Computed values

## GeK2O2S [C2/m, monoclinic]
r2SCAN+SOC results
r2SCAN gap with the coupling: 3.54 eV

## NiSb(0001) on a RuGe(100) substrate
r2SCAN+rVV10 results
remark: this method failed a lab check: work of separation
work of separation: 3.16 J/m²

## CrMnO6Y2 [P2_1/c, monoclinic]
r2SCAN+U shifted to the HSE06 gap results
calculated onset above band gap: 0.23 eV
onset of direct absorption at 10 per μm: 3.51 eV
direct absorption at 589 nm: 0.00 per μm
efficiency of an ideal solar cell 0.5 μm thick by direct absorption: 6.4 %

## Ag2Br6Rh [P-31m, trigonal]
r2SCAN+rVV10 results
energy of formation: -0.4 eV per atom

## ordered GaAs0.2Sb0.8 [Imm2, orthorhombic]
r²SCAN results
energy of formation: -0.3 eV per atom

## Cr2Ga3OTi3 [P6_3/mcm, hexagonal], double counting: fixed, bands: pbesol, kelvin: 600
PBEsol+DMFT at 600 K with a fixed double counting, paramagnetic results
paramagnet's gap by DMFT: 0.0 eV
mass enhancement by DMFT: 1.58
electronic heat capacity coefficient γ by DMFT, per formula unit: 31.8 mJ/(mol K²)
lasting local moment by DMFT: 0.79 μB
instantaneous local moment by DMFT: 2.28 μB

## CuIn2PS2 [I-4m2, tetragonal], calculated at 600 K
r²SCAN results
frequency below which heat is carried (50%): 32 cm-1
frequency below which heat is carried (90%): 78 cm-1

## Cd2Mg4SOTe4 [C2]
r²SCAN results
density: 4.386 g/cm³
mean distance to the nearest neighbour: 2.487 Å
lattice constant a: 6.161 Å
lattice constant b: 17.56 Å
lattice constant c: 6.164 Å
β of the conventional cell: 90.92 °

## ordered Mg0.125Hg0.875S0.5Se0.5 [P3m1, trigonal], ε_biax = -1.2% in the (11-20) plane
PET-OMat-S (machine-learned potential) results
volume: 28 Å³ per atom

## Co2Ir5La12 [C2/m, monoclinic]
r²SCAN results
states at the Fermi level per eV per atom of its element (La 5d): 0.81
states at the Fermi level per eV per atom of its element (La 4f): 0.076
states at the Fermi level per eV per atom of its element (Co 3d): 0.36
states at the Fermi level per eV per atom of its element (Ir 5d): 0.19

## MoSb2O6 [P-1], (100) surface, ending in Sb over O and O
r²SCAN results
outer atoms move out from slab middle (Sb): -0.46 Å

## Bi3LaMg3 [R-3, rhombohedral], Te atom occupying a Bi lattice site
r2SCAN+rVV10 with HSE06 band edges results
remark: further charges may be stable
unpaired electrons (charge +1): 0.00
unpaired electrons (charge 0): 1